DFT results

crystal  symmetry  theory  compression modulus [GPa]
C5H8LiNO4  P1  r²SCAN+rVV10  35